Computed values

Ba2ScInTe5 (space group Cmc2_1, no. 36) | r2SCAN+rVV10 | electrons per atom (filled shells, Ba 5p): 6.0 | band centre from the valence band top (filled shells, Ba 5p): -13.04 eV | electrons per atom (filled shells, Sc 3d): 1.6 | band centre from the valence band top (filled shells, Sc 3d): -1.81 eV | electrons per atom (filled shells, In 5s): 1.1 | band centre from the valence band top (filled shells, In 5s): -6.11 eV
Ca2Mg3Rh2 (space group C2/m, no. 12) | r²SCAN | electrons per atom (filled shells, Rh 4d): 9.1 | band centre from the Fermi level (filled shells, Rh 4d): -1.89 eV
Eu3MnAlS7 (space group P63) | r²SCAN | electrons per atom (filled shells, Eu 5d): 1.6 | electrons per atom (filled shells, Eu 4f): 6.6 | band centre from the Fermi level (filled shells, Eu 4f): -0.61 eV | electrons per atom (filled shells, Mn 3d): 5.2 | band centre from the Fermi level (filled shells, Mn 3d): -3.80 eV | electrons per atom (filled shells, Al 3p): 1.6
ZrCoPdAl (space group F-43m) | r²SCAN | electrons per atom (filled shells, Zr 4d): 3.1 | band centre from the Fermi level (filled shells, Zr 4d): -2.78 eV | electrons per atom (filled shells, Co 3d): 7.8 | band centre from the Fermi level (filled shells, Co 3d): -2.44 eV | electrons per atom (filled shells, Pd 4d): 9.2 | band centre from the Fermi level (filled shells, Pd 4d): -4.18 eV
RuSbO4 (space group P21/c) | r²SCAN | electrons per atom (filled shells, O 2p): 5.0 | band centre from the valence band top (filled shells, O 2p): -5.29 eV
Ag2Au9Ga4 (space group P-3m1) | r²SCAN | electrons per atom (filled shells, Ag 4d): 9.8 | band centre from the Fermi level (filled shells, Ag 4d): -4.53 eV | electrons per atom (filled shells, Au 5d): 9.7 | band centre from the Fermi level (filled shells, Au 5d): -4.84 eV | electrons per atom (filled shells, Ga 4s): 1.4 | band centre from the Fermi level (filled shells, Ga 4s): -6.74 eV
RaRh4O8 (space group R-3m, no. 166) | r²SCAN | electrons per atom (filled shells, Rh 4d): 7.2 | band centre from the Fermi level (filled shells, Rh 4d): -2.70 eV | electrons per atom (filled shells, O 2p): 4.9 | band centre from the Fermi level (filled shells, O 2p): -4.21 eV
ScRhP (space group P-62m) | r²SCAN | electrons per atom (filled shells, Sc 3d): 2.0 | band centre from the Fermi level (filled shells, Sc 3d): -2.86 eV | electrons per atom (filled shells, Rh 4d): 8.3 | band centre from the Fermi level (filled shells, Rh 4d): -3.24 eV | electrons per atom (filled shells, P 3p): 3.8 | band centre from the Fermi level (filled shells, P 3p): -4.68 eV
Cs2RhO3 (space group Cmcm, no. 63) | r2SCAN+rVV10 | electrons per atom (filled shells, Cs 5p): 5.9 | band centre from the valence band top (filled shells, Cs 5p): -8.59 eV | electrons per atom (filled shells, Rh 4d): 7.0 | band centre from the valence band top (filled shells, Rh 4d): -4.00 eV | electrons per atom (filled shells, O 2p): 4.9 | band centre from the valence band top (filled shells, O 2p): -3.80 eV
TiV2Mo6 (space group C2/m, no. 12) | r²SCAN | electrons per atom (filled shells, Ti 3d): 2.8 | band centre from the Fermi level (filled shells, Ti 3d): -1.64 eV | electrons per atom (filled shells, V 3d): 3.8 | band centre from the Fermi level (filled shells, V 3d): -1.57 eV | electrons per atom (filled shells, Mo 4d): 5.3 | band centre from the Fermi level (filled shells, Mo 4d): -2.43 eV
Hf3Ir2PdAl3 (space group P-62m, no. 189) | r²SCAN | electrons per atom (filled shells, Hf 5d): 3.0 | band centre from the Fermi level (filled shells, Hf 5d): -2.92 eV | electrons per atom (filled shells, Ir 5d): 8.0 | band centre from the Fermi level (filled shells, Ir 5d): -3.36 eV | electrons per atom (filled shells, Pd 4d): 9.3 | band centre from the Fermi level (filled shells, Pd 4d): -4.30 eV
SrP2S6 (space group C2/c, no. 15) | r2SCAN+rVV10 | electrons per atom (filled shells, P 3p): 2.8 | electrons per atom (filled shells, S 3p): 4.6 | band centre from the valence band top (filled shells, S 3p): -2.56 eV
ZrRh5Si (space group P4/mmm, no. 123) | r²SCAN | electrons per atom (filled shells, Zr 4d): 2.9 | band centre from the Fermi level (filled shells, Zr 4d): -2.61 eV | electrons per atom (filled shells, Rh 4d): 8.3 | band centre from the Fermi level (filled shells, Rh 4d): -2.52 eV | electrons per atom (filled shells, Si 3p): 2.7 | band centre from the Fermi level (filled shells, Si 3p): -4.00 eV
rubidium hexacyanocobaltate(III) (space group P2_1/c, no. 14) | r²SCAN | electrons per atom (filled shells, N 2p): 3.7 | band centre from the valence band top (filled shells, N 2p): -1.90 eV
CeAg3Cl8 (space group R-3m, no. 166) | r2SCAN+rVV10 | electrons per atom (filled shells, Ag 4d): 9.8 | band centre from the Fermi level (filled shells, Ag 4d): -2.48 eV | electrons per atom (filled shells, Ce 5d): 1.9 | electrons per atom (filled shells, Ce 4f): 1.0 | band centre from the Fermi level (filled shells, Ce 4f): -1.82 eV | electrons per atom (filled shells, Cl 3p): 5.4
Hg5In2Se8 (space group I-4m2) | r2SCAN+rVV10 | electrons per atom (filled shells, Hg 5d): 9.9 | band centre from the valence band top (filled shells, Hg 5d): -6.45 eV | electrons per atom (filled shells, In 5s): 1.0 | band centre from the valence band top (filled shells, In 5s): -6.11 eV | electrons per atom (filled shells, In 5p): 1.6 | electrons per atom (filled shells, Se 4p): 4.8
YNi2AsN (space group Cmcm, no. 63) | r²SCAN | electrons per atom (filled shells, As 4p): 3.8 | band centre from the Fermi level (filled shells, As 4p): -4.99 eV | electrons per atom (filled shells, N 2p): 4.2 | band centre from the Fermi level (filled shells, N 2p): -3.90 eV
Mg3NiRh2In3 (space group P-62m, no. 189) | r²SCAN | electrons per atom (filled shells, Ni 3d): 9.0 | band centre from the Fermi level (filled shells, Ni 3d): -1.69 eV | electrons per atom (filled shells, Rh 4d): 8.7 | band centre from the Fermi level (filled shells, Rh 4d): -2.02 eV | electrons per atom (filled shells, In 5s): 1.3 | band centre from the Fermi level (filled shells, In 5s): -5.96 eV
MnFeGa (space group I4mm, no. 107) | r²SCAN | electrons per atom (filled shells, Mn 3d): 5.7 | band centre from the Fermi level (filled shells, Mn 3d): -2.52 eV | electrons per atom (filled shells, Fe 3d): 6.8 | band centre from the Fermi level (filled shells, Fe 3d): -2.59 eV | electrons per atom (filled shells, Ga 4s): 1.2 | band centre from the Fermi level (filled shells, Ga 4s): -7.44 eV
PdPt8Al2 (space group C2/m) | r²SCAN | electrons per atom (filled shells, Pd 4d): 9.3 | band centre from the Fermi level (filled shells, Pd 4d): -2.70 eV | electrons per atom (filled shells, Pt 5d): 9.0 | band centre from the Fermi level (filled shells, Pt 5d): -3.45 eV | electrons per atom (filled shells, Al 3p): 2.2 | band centre from the Fermi level (filled shells, Al 3p): -5.07 eV
Ac2NiCoO6 (space group R-3) | r2SCAN+U | electrons per atom (filled shells, Ni 3d): 8.1 | band centre from the valence band top (filled shells, Ni 3d): -3.40 eV | electrons per atom (filled shells, Co 3d): 6.9 | band centre from the valence band top (filled shells, Co 3d): -3.95 eV | electrons per atom (filled shells, Ac 6d): 1.0 | band centre from the valence band top (filled shells, Ac 6d): -3.11 eV
CaLaNiCu (space group Amm2) | r²SCAN | electrons per atom (filled shells, Cu 3d): 9.8 | band centre from the Fermi level (filled shells, Cu 3d): -3.23 eV
Tl4Ag6S5 (space group P31m, no. 157) | r2SCAN+rVV10 | electrons per atom (filled shells, Tl 6s): 1.9 | band centre from the valence band top (filled shells, Tl 6s): -4.73 eV | electrons per atom (filled shells, Tl 6p): 1.1 | electrons per atom (filled shells, Ag 4d): 9.7 | band centre from the valence band top (filled shells, Ag 4d): -4.04 eV | electrons per atom (filled shells, S 3p): 4.7
beta-silver telluride (space group P2_1/c, no. 14) | r²SCAN | electrons per atom (filled shells, Ag 4d): 9.9 | band centre from the Fermi level (filled shells, Ag 4d): -4.42 eV | electrons per atom (filled shells, Te 5s): 1.9 | band centre from the Fermi level (filled shells, Te 5s): -11.52 eV | electrons per atom (filled shells, Te 5p): 4.7 | band centre from the Fermi level (filled shells, Te 5p): -2.96 eV
BaFe(BO3)2 (space group P-1, no. 2) | r2SCAN+U | electrons per atom (filled shells, O 2p): 5.0 | band centre from the valence band top (filled shells, O 2p): -2.86 eV
SnGe2Se6 (space group C2/c, no. 15) | r2SCAN+rVV10 | electrons per atom (filled shells, Sn 5s): 1.3 | band centre from the valence band top (filled shells, Sn 5s): -7.88 eV | electrons per atom (filled shells, Sn 5p): 2.0 | electrons per atom (filled shells, Ge 4s): 1.3 | band centre from the valence band top (filled shells, Ge 4s): -9.53 eV | electrons per atom (filled shells, Ge 4p): 2.3
La8CoRhPd2 (space group P2/m, no. 10) | r²SCAN | electrons per atom (filled shells, Rh 4d): 8.3 | band centre from the Fermi level (filled shells, Rh 4d): -2.89 eV | electrons per atom (filled shells, Pd 4d): 9.1 | band centre from the Fermi level (filled shells, Pd 4d): -3.75 eV
TmPS (space group Pnma) | r²SCAN | electrons per atom (filled shells, Tm 5d): 2.0 | electrons per atom (filled shells, P 3p): 3.5 | electrons per atom (filled shells, S 3p): 4.7 | band centre from the valence band top (filled shells, S 3p): -3.07 eV
AgC3O2N4H3 (space group P-1, no. 2) | r2SCAN+rVV10 | electrons per atom (filled shells, Ag 4d): 9.9 | band centre from the valence band top (filled shells, Ag 4d): -1.63 eV | electrons per atom (filled shells, C 2p): 2.3 | band centre from the valence band top (filled shells, C 2p): -6.34 eV | electrons per atom (filled shells, O 2p): 4.7 | band centre from the valence band top (filled shells, O 2p): -3.83 eV
ZnGa2AlAs4 (space group I-42m) | r²SCAN | electrons per atom (filled shells, Zn 3d): 10 | band centre from the Fermi level (filled shells, Zn 3d): -6.53 eV | electrons per atom (filled shells, Ga 4s): 1.1 | band centre from the Fermi level (filled shells, Ga 4s): -6.57 eV | electrons per atom (filled shells, Ga 4p): 1.8 | electrons per atom (filled shells, Al 3p): 1.8
LaNi2In2 (space group C2/m, no. 12) | r²SCAN | electrons per atom (filled shells, La 5d): 2.2 | band centre from the Fermi level (filled shells, La 5d): -2.59 eV | electrons per atom (filled shells, La 4f): 0.2 | band centre from the Fermi level (filled shells, La 4f): -1.62 eV | electrons per atom (filled shells, Ni 3d): 8.9 | band centre from the Fermi level (filled shells, Ni 3d): -1.77 eV
InAlSnF6 (space group Cm, no. 8) | r2SCAN+rVV10 | electrons per atom (filled shells, Sn 5s): 1.7 | band centre from the valence band top (filled shells, Sn 5s): -3.95 eV | electrons per atom (filled shells, Sn 5p): 0.8 | band centre from the valence band top (filled shells, Sn 5p): -4.30 eV | electrons per atom (filled shells, F 2p): 5.6 | band centre from the valence band top (filled shells, F 2p): -4.69 eV